Calculated properties

Eu$_6$UO$_{12}$ (europium uranium oxide) in R$\bar{3}$ | r2SCAN shifted to the HSE06 gap | onset of direct absorption at 1 per μm: 3.27 eV | calculated onset above band gap: 0.07 eV | onset of direct absorption at 10 per μm: 3.27 eV | direct absorption at 589 nm: 0.00 per μm | efficiency of an ideal solar cell 0.5 μm thick by direct absorption: 2.4 %
InHCl in I4/mmm | r2SCAN+rVV10 shifted to the HSE06 gap | onset of direct absorption at 1 per μm: 3.53 eV | calculated onset above band gap: 0.06 eV | onset of direct absorption at 10 per μm: 3.57 eV | direct absorption at 589 nm: 0.00 per μm | efficiency of an ideal solar cell 0.5 μm thick by direct absorption: 1.1 %
Fr₂MnH₅ in I4mm, tetragonal | r2SCAN shifted to the HSE06 gap | onset of direct absorption at 1 per μm: 3.23 eV | calculated onset above band gap: 0.16 eV | onset of direct absorption at 10 per μm: 3.33 eV | direct absorption at 589 nm: 0.00 per μm | efficiency of an ideal solar cell 0.5 μm thick by direct absorption: 2.2 %
MgNaBr$_2$Cl in Cmcm | r2SCAN shifted to the HSE06 gap | onset of direct absorption at 1 per μm: 5.37 eV | calculated onset above band gap: 0.25 eV | onset of direct absorption at 10 per μm: 6.29 eV | direct absorption at 589 nm: 0.00 per μm | efficiency of an ideal solar cell 0.5 μm thick by direct absorption: 0.0 %
C6H8N2O2S2 in P21/c | r2SCAN+rVV10 shifted to the HSE06 gap | onset of direct absorption at 1 per μm: 4.02 eV | calculated onset above band gap: 0.07 eV | onset of direct absorption at 10 per μm: 4.03 eV | direct absorption at 589 nm: 0.00 per μm | efficiency of an ideal solar cell 0.5 μm thick by direct absorption: 0.0 %
ordered K$_{0.6}$Na$_{0.4}$I in Immm | r2SCAN shifted to the HSE06 gap + spin-orbit coupling | onset of direct absorption at 1 per μm: 4.54 eV | calculated onset above band gap: 0.04 eV | onset of direct absorption at 10 per μm: 5.67 eV | direct absorption at 589 nm: 0.00 per μm | efficiency of an ideal solar cell 0.5 μm thick by direct absorption: 0.0 %
Na₂Ca₃US₆ in C2/m, monoclinic | r2SCAN shifted to the HSE06 gap | onset of direct absorption at 1 per μm: 3.01 eV | calculated onset above band gap: 0.22 eV | onset of direct absorption at 10 per μm: 4.43 eV | direct absorption at 589 nm: 0.00 per μm | efficiency of an ideal solar cell 0.5 μm thick by direct absorption: 2.7 %
LaTiSbO6 in Pna21 | r2SCAN shifted to the HSE06 gap | onset of direct absorption at 1 per μm: 4.58 eV | calculated onset above band gap: 0.23 eV | onset of direct absorption at 10 per μm: 4.93 eV | direct absorption at 589 nm: 0.00 per μm | efficiency of an ideal solar cell 0.5 μm thick by direct absorption: 0.0 %
YSmNCl$_3$ in C2/m | r2SCAN shifted to the HSE06 gap (remark: 4f levels left out) | onset of direct absorption at 1 per μm: 3.87 eV | calculated onset above band gap: 0.81 eV | onset of direct absorption at 10 per μm: 4.56 eV | direct absorption at 589 nm: 0.00 per μm | efficiency of an ideal solar cell 0.5 μm thick by direct absorption: 0.1 %
Cs2KGdF6 in I4/m | r2SCAN shifted to the HSE06 gap | onset of direct absorption at 1 per μm: 8.90 eV | calculated onset above band gap: 0.57 eV | onset of direct absorption at 10 per μm: 9.73 eV | direct absorption at 589 nm: 0.00 per μm | efficiency of an ideal solar cell 0.5 μm thick by direct absorption: 0.0 %
LiBaInO$_3$ (lithium barium indium oxide) in P2$_1$/m | r2SCAN shifted to the HSE06 gap | onset of direct absorption at 1 per μm: 4.49 eV | calculated onset above band gap: 0.22 eV | onset of direct absorption at 10 per μm: 5.27 eV | direct absorption at 589 nm: 0.00 per μm | efficiency of an ideal solar cell 0.5 μm thick by direct absorption: 0.0 %
C$_{10}$H$_{16}$CaCuO$_{10}$ in P$\bar{1}$ | r2SCAN+rVV10 shifted to the HSE06 gap | onset of direct absorption at 1 per μm: 4.45 eV | calculated onset above band gap: 0.27 eV | onset of direct absorption at 10 per μm: 4.98 eV | direct absorption at 589 nm: 0.00 per μm | efficiency of an ideal solar cell 0.5 μm thick by direct absorption: 0.0 %
MnSr$_3$Si$_2$O$_8$ in P$\bar{3}$m1 | r2SCAN+U shifted to the HSE06 gap | onset of direct absorption at 1 per μm: 5.91 eV | calculated onset above band gap: 0.94 eV | onset of direct absorption at 10 per μm: 6.95 eV | direct absorption at 589 nm: 0.00 per μm | efficiency of an ideal solar cell 0.5 μm thick by direct absorption: 0.0 %
AmTiSbO6 in P312 | r2SCAN shifted to the HSE06 gap | onset of direct absorption at 1 per μm: 3.17 eV | calculated onset above band gap: 0.09 eV | onset of direct absorption at 10 per μm: 3.28 eV | direct absorption at 589 nm: 0.00 per μm | efficiency of an ideal solar cell 0.5 μm thick by direct absorption: 2.3 %
Bi$_4$CaSi$_3$O$_{13}$ in P6$_3$ | r2SCAN shifted to the HSE06 gap + spin-orbit coupling | onset of direct absorption at 1 per μm: 4.14 eV | calculated onset above band gap: 0.13 eV | onset of direct absorption at 10 per μm: 4.40 eV | direct absorption at 589 nm: 0.00 per μm | efficiency of an ideal solar cell 0.5 μm thick by direct absorption: 0.0 %
C13H8ClNO4 in Cc | r2SCAN+rVV10 shifted to the HSE06 gap | onset of direct absorption at 1 per μm: 3.34 eV | calculated onset above band gap: 0.03 eV | onset of direct absorption at 10 per μm: 3.93 eV | direct absorption at 589 nm: 0.00 per μm | efficiency of an ideal solar cell 0.5 μm thick by direct absorption: 2.0 %
C$_8$H$_5$FeNO$_2$S in P2$_1$/m | r2SCAN+rVV10 shifted to the HSE06 gap | onset of direct absorption at 1 per μm: 4.25 eV | calculated onset above band gap: 0.17 eV | onset of direct absorption at 10 per μm: 4.31 eV | direct absorption at 589 nm: 0.00 per μm | efficiency of an ideal solar cell 0.5 μm thick by direct absorption: 0.0 %
CsInMo2O8 in P-3m1 | r2SCAN shifted to the HSE06 gap | onset of direct absorption at 1 per μm: 5.88 eV | calculated onset above band gap: 0.13 eV | onset of direct absorption at 10 per μm: 5.97 eV | direct absorption at 589 nm: 0.00 per μm | efficiency of an ideal solar cell 0.5 μm thick by direct absorption: 0.0 %
ammonium tetrafluorogallate (NH$_4$GaF$_4$) in I4/mcm | r2SCAN+rVV10 shifted to the HSE06 gap | onset of direct absorption at 1 per μm: 8.32 eV | calculated onset above band gap: 0.47 eV | onset of direct absorption at 10 per μm: 8.70 eV | direct absorption at 589 nm: 0.00 per μm | efficiency of an ideal solar cell 0.5 μm thick by direct absorption: 0.0 %
KTl$_2$I$_3$ (potassium thallium iodide) in Immm | r2SCAN+rVV10 shifted to the HSE06 gap | onset of direct absorption at 1 per μm: 3.39 eV | calculated onset above band gap: 0.10 eV | onset of direct absorption at 10 per μm: 3.80 eV | direct absorption at 589 nm: 0.00 per μm | efficiency of an ideal solar cell 0.5 μm thick by direct absorption: 1.7 %
Ra₂YO₃Cl in P4/nmm, tetragonal | r2SCAN shifted to the HSE06 gap | onset of direct absorption at 1 per μm: 5.38 eV | calculated onset above band gap: 0.56 eV | onset of direct absorption at 10 per μm: 6.10 eV | direct absorption at 589 nm: 0.00 per μm | efficiency of an ideal solar cell 0.5 μm thick by direct absorption: 0.0 %
Ge$_2$Ta$_2$O$_{12}$S in Cc | r2SCAN shifted to the HSE06 gap | onset of direct absorption at 1 per μm: 6.02 eV | calculated onset above band gap: 0.12 eV | onset of direct absorption at 10 per μm: 6.39 eV | direct absorption at 589 nm: 0.00 per μm | efficiency of an ideal solar cell 0.5 μm thick by direct absorption: 0.0 %
Sr$_2$BiVO$_6$ (strontium bismuth vanadium oxide) in Cmc2$_1$ | r2SCAN shifted to the HSE06 gap | onset of direct absorption at 1 per μm: 4.22 eV | calculated onset above band gap: 0.03 eV | onset of direct absorption at 10 per μm: 5.13 eV | direct absorption at 589 nm: 0.00 per μm | efficiency of an ideal solar cell 0.5 μm thick by direct absorption: 0.0 %
ordered Mg$_{0.25}$Zn$_{0.75}$O in Pmn2$_1$ | r2SCAN shifted to the HSE06 gap | onset of direct absorption at 1 per μm: 3.23 eV | calculated onset above band gap: 0.02 eV | onset of direct absorption at 10 per μm: 3.90 eV | direct absorption at 589 nm: 0.00 per μm | efficiency of an ideal solar cell 0.5 μm thick by direct absorption: 2.6 %